Calculated properties

Formula  Symmetry  Method  Result
SrZrN2  R-3m  Boltzmann equation in r2SCAN  wave-like tunneling fraction of the lattice thermal conductivity at 300 K from the Boltzmann transport equation with r2SCAN 8.71 %; κL anisotropy (max/min) at 300 K from the r²SCAN phonon BTE 1.34; r2SCAN BTE phonon thermal conductivity κph in the direction of poorest heat conduction at 300 K 3.63 W/m-K; mean relative spectral width of the phonon modes at 300 K from Boltzmann transport theory at the r²SCAN level 6.77 %; orientation-averaged phonon thermal conductivity at 300 K from r²SCAN Boltzmann transport calculations 4.45 W/m-K
Ba2Ag2Te3  C2/m  Boltzmann equation in r2SCAN+rVV10  wave-like tunneling fraction of the lattice thermal conductivity at 300 K from the Boltzmann transport equation with r2SCAN 30.34 %; κL anisotropy (max/min) at 300 K from the r²SCAN phonon BTE 1.27; r2SCAN BTE phonon thermal conductivity κph in the direction of poorest heat conduction at 300 K 0.45 W/m-K; mean relative spectral width of the phonon modes at 300 K from Boltzmann transport theory at the r²SCAN level 7.78 %; average lattice thermal conductivity at 300 K (r2SCAN+rVV10) 0.509 W/m-K